DFT results

LDA run on ZnY3N in Pmmm finished: electronic DOS in a window of about ±0.2 eV centered on the Fermi energy = 0.672 states/eV per atom
OFR2 run on TaMo5Rh2 in No. 115 (remark: doubtful: it includes the strain energy of another functional's geometry) finished: ΔH_f = -0.06 eV atom⁻¹
r2SCAN shifted to the HSE06 gap run on HgSc(CO3)2 in P-1 finished: direct optical absorption onset E_onset at 1 μm⁻¹ = 3.76 eV, calculated E_onset − E_g = 0.04 eV, direct optical absorption onset E_onset at 10 μm⁻¹ = 3.76 eV, coefficient of direct absorption for 589 nm light = 0.00 per μm, theoretical maximum power conversion efficiency of a 0.5 μm thick solar cell from direct absorption = 0.4 %
HSE run on InGa2Al3As6 in No. 156 (remark: doubtful: the cell isn't fully relaxed) finished: calculated lowest direct bandgap = 1.422 eV
HSE06 + SOC run on Cu2InAlSe4 in No. 82, p-type carriers finished: maximum power factor per unit relaxation time (PF/τ) for Seebeck magnitudes ≥ 100 μV/K at 300 K = 11 ×10¹⁰ W/(m K² s)
r2SCAN+rVV10 run on Sr2Sn2Bi in No. 127 finished: DOS at E_F = 0.26 per eV per atom
r²SCAN run on SrPd2InSn in No. 11 finished: CIE 1976 lightness = 85, color coordinate a* = -5, b* (CIELAB color) = 17, C*_ab = 17
r²SCAN run on PdPtCuZn in No. 216 finished: DOS at E_F = 0.17 per eV per atom
r²SCAN run on Np3Si2 in No. 127 finished: spin contribution to the total magnetic moment with SOC = 13.14 μB per formula unit
r²SCAN run on Y2NbRu2 in No. 71 finished: unscreened Drude plasma energy = 4.47 eV, smallest eigenvalue of the unscreened plasma frequency tensor = 2.95 eV, lowest plasmon excitation energy = 13.97 eV, −Re(ε)/Im(ε) at a wavelength of 633 nm = 0.09, solar-weighted absorptance of an optically thick sample = 39 %, visible light transmission (VLT) through a 10 nm film = 21 %
r²SCAN run on TaNiPt14 in No. 123 finished: calculated band gap = 0.00 eV
r2SCAN with HSE06 band edges run on crystalline Re3Zr electrode on a-HfO2 (remark: a learned potential made the glass; doubtful) finished: hole barrier height = 3.909 eV
r2SCAN+rVV10 run on AgPdCl6 in No. 15 finished: mean Bader charge on silver atoms = 0.85 e, mean Bader charge on palladium atoms = 1.04 e, mean Bader charge on chlorine atoms = -0.31 e
r2SCAN+rVV10 run on monoclinic Nb2Se3(10-1) grown on tetragonal InGaAs2(100) [zincblende (110)] finished: shortest nearest-neighbour distance across the interface = 3.00 angstrom, interface dipole Δ = 0.14 eV
LDA run on L12 Pt3In finished: electronic DOS in a window of about ±0.2 eV centered on the Fermi energy = 0.734 states/eV per atom, mean Fermi velocity ⟨v_F⟩ = 4.035 10⁵ m/s
r²SCAN run on Ag2MgGeS4 (230) in No. 7 (remark: perhaps lowered by a distortion) finished: surface formation energy = 0.41 J/m^2